Compound & Symmetry & Case & experiment & Functional & Remark & Result \\
\hline
Rh$_5$RuB$_4$ & C2/m, monoclinic & - & - & DFT-r2SCAN & - & mean Bader charge (Ru) 0.16 e; mean Bader charge (Rh) -0.14 e; mean Bader charge (B) 0.14 e \\
Cs2Li4PSb & Pmm2 & - & - & PBEsol+D3(BJ)+SOC & - & shear modulus (Hill average) 12.84 GPa; Young's modulus (Hill average) 32.32 GPa; Poisson's ratio (Hill average) 0.259; longitudinal speed of sound in a polycrystal 3.293 km/s; transverse speed of sound in a polycrystal 1.879 km/s \\
CsCl-type cesium iodide & Pm$\bar{3}$m, cubic & - & shear modulus = 7.3 GPa (CsCl type), Young's modulus = 18 GPa, Poisson's ratio = 0.26 (CsCl type), C11 = 24.5 GPa (CsCl type, single crystal, 298 K), C12 = 6.7 GPa (single crystal, 298 K, adiabatic) & revPBE+D3 & - & isotropic shear modulus 6.74 GPa; isotropic Young's modulus 16.6 GPa; isotropic Poisson's ratio 0.230; elastic constant C11 21.5 GPa; elastic constant C12 4.6 GPa; elastic constant C13 4.6 GPa \\
Al$_2$Au$_3$ & Pnma, orthorhombic & - & - & PET-OMat-S (machine-learned potential) & - & lowest optical phonon at the zone centre (negative if imaginary) 32.90 cm⁻¹ \\
ZrErSb & I4/mmm, tetragonal & - & - & DFT-r2SCAN & - & electrons per atom (filled shells, Er 5d) 2.2; band centre from the Fermi level (filled shells, Er 5d) -1.99 eV; electrons per atom (filled shells, Zr 4d) 3.2; band centre from the Fermi level (filled shells, Zr 4d) -1.47 eV; electrons per atom (filled shells, Sb 5s) 1.4; band centre from the Fermi level (filled shells, Sb 5s) -10.05 eV \\
SrLaZn4 & P6/mmm & - & - & DFT-r2SCAN & - & resistivity times mean free path along worst axis 22.1 ×10⁻¹⁶ Ω m² \\
C5H3CdN5O2 & P21/c & - & - & r²SCAN+rVV10 & - & shear modulus 4.8 GPa; Young's modulus 13.3 GPa; Poisson ratio 0.37; density 2.50 g/cm³; hydrostatic bulk modulus 14.6 GPa; universal anisotropy index 3.6 \\
Nb5N4 & I4/m & - & - & anisotropic Eliashberg theory in r²SCAN & - & superconducting temperature by anisotropic Eliashberg theory in r2SCAN, with any correction for spin-orbit coupling 20.7 K \\
amorphous W71Zr29 & - & - & - & DFT-r2SCAN & a learned potential made the glass; some cells are partly ordered; this method failed its lab check & total thermal conductivity (100 K) 2.12 W/(m K); total thermal conductivity (150 K) 3.01 W/(m K); total thermal conductivity (200 K) 3.87 W/(m K); total thermal conductivity (250 K) 4.73 W/(m K); total thermal conductivity (400 K) 7.31 W/(m K); total thermal conductivity (500 K) 9.05 W/(m K) \\
Li3UN3 & Pm-3m & - & - & DFT-HSE06 & - & energy of formation -1.12 eV per atom \\
AlPt$_3$Mg$_2$ & Cmmm, orthorhombic & (010)-oriented surface, thickness t = 6.2 Å & - & DFT-r2SCAN & - & surface energy 1.69 J/m² \\
Ru$_6$Sc$_5$La & Immm, orthorhombic & - & - & DFT-r2SCAN & - & plasma frequency 4.24 eV; rms Fermi velocity 4.85 ×10⁵ m/s; resistivity times mean free path 14.0 ×10⁻¹⁶ Ω m²; lowest plasma frequency 3.35 eV; highest plasma frequency 5.13 eV; resistivity times mean free path along best axis 10.1 ×10⁻¹⁶ Ω m² \\
Sm2CuO4 & Cmce & - & - & r²SCAN+U & - & shear modulus 58.4 GPa; Young's modulus 152 GPa \\
VTiSi$_2$ & P2/m, monoclinic & - & - & LAK & doubtful: it includes the strain energy of another functional's geometry & energy of formation -0.34 eV per atom \\
GaSr$_2$NaP$_3$ & C2/m, monoclinic & - & - & DFT-HSE06 & - & calculated band gap 0.94 eV \\
Hf2Sn & P63/mmc & - & - & DFT-PBEsol & - & elastic constant C44 46.19 GPa; Drude plasma energy (mean over directions) 2.750 eV; Drude plasma energy (in the basal plane) 2.122 eV; Drude plasma energy (along c) 3.700 eV; resistivity times mean free path, ρλ (mean over directions) 28.81 10⁻¹⁶ Ω m²; resistivity times mean free path, ρλ (in the basal plane) 44.95 10⁻¹⁶ Ω m² \\
Au$_2$La$_3$ & R$\bar{3}$c, rhombohedral & - & - & WC & - & density of states within about 0.2 eV of the Fermi level 1.163 states/eV per atom \\
B2 IrSc & - & - & - & PBEsol+SOC & - & superconducting temperature at other mu star (0.10) 0.00 K; superconducting temperature at other mu star (0.16) 0.00 K \\
RuFe$_2$Nb$_9$ & C2/m, monoclinic & under biaxial strain of -1% in the (001) plane & - & SevenNet-0 (machine-learned potential) & - & lowest optical phonon at the zone centre (negative if imaginary) 27.16 cm⁻¹ \\
InRh$_3$Sc$_2$ & P$\bar{3}$m1, trigonal & - & - & DFT-r2SCAN & - & plasma frequency 2.13 eV; rms Fermi velocity 3.95 ×10⁵ m/s; resistivity times mean free path 45.8 ×10⁻¹⁶ Ω m²; lowest plasma frequency 2.06 eV; highest plasma frequency 2.17 eV; resistivity times mean free path along best axis 43.9 ×10⁻¹⁶ Ω m² \\
L21 AlMnAu$_2$ & - & (100)-oriented surface, terminated by half a layer of MnAl over 2 Au & - & DFT-r2SCAN & - & work function 4.22 eV \\
GaIn$_5$N$_6$ & P3m1, trigonal & - & - & DFT-PBEsol & - & volume 14.8 Å³ per atom \\
Zn$_5$RhSc$_6$ & Cmmm, orthorhombic & - & - & DFT-r2SCAN & - & colour CIELAB (L*) 74; colour CIELAB (a*) 1; colour CIELAB (b*) 4; colour CIELAB (C*) 4 \\
CuBaSi$_2$P$_3$ & P2$_1$/m, monoclinic & - & - & r²SCAN+SOC & - & valence spin splitting 0.00 meV; valence spin splitting coefficient α 0.00 eV Å; conduction spin splitting 0.00 meV; conduction spin splitting coefficient α 0.00 eV Å \\
PdPrKO$_3$ & C2/m, monoclinic & - & - & DFT-r2SCAN & - & mean on site force constant (K) 45 N/m; mean on site force constant (Pr) 200 N/m; mean on site force constant (Pd) 322 N/m; mean on site force constant (O) 155 N/m \\
Al$_5$ScN$_6$ & P3m1, trigonal & - & - & LAK & - & hole mass (harmonic mean over directions) 1.476 m_e \\
CuCa$_2$Si & R3m, rhombohedral & - & - & r²SCAN+rVV10 & - & density 2.65 g/cm³ \\
Cd$_2$SSe & P$\bar{4}$m2, tetragonal & under biaxial strain of +4.5% in the (110) plane & - & DFT-PBEsol & - & energy relative to the unstrained cell 13.69 meV/atom; mean in-plane stress, positive in tension 1.805 GPa \\
CrV$_3$Ti$_2$ & R$\bar{3}$m, rhombohedral & - & - & DFT-r2SCAN & - & states at the Fermi level per eV per atom of its element (Ti 3d) 1.87; states at the Fermi level per eV per atom of its element (V 3d) 1.23; states at the Fermi level per eV per atom of its element (Cr 3d) 0.53 \\
BiBa$_6$As$_2$P & P2$_1$/c, monoclinic & - & - & r²SCAN+rVV10 & - & mean Bader basin volume (Ba) 34.2 Å³; mean Bader basin volume (Bi) 66.7 Å³; mean Bader basin volume (As) 55.1 Å³; mean Bader basin volume (P) 46.4 Å³ \\
V$_4$Zr$_4$Ge$_3$Si & Pmmn, orthorhombic & - & - & DFT-r2SCAN & - & shear modulus 81 GPa; Young's modulus 205 GPa \\
GaPtV$_4$ & Cmc2$_1$, orthorhombic & - & - & DFT-r2SCAN & - & unscreened plasma energy of free electrons 2.40 eV; least unscreened plasma energy over polarisations 1.50 eV; lowest plasmon 15.97 eV; sunlight absorbed by an opaque piece 39 %; daylight through a 10 nm film 15 %; width of hyperbolic range 0.00 eV \\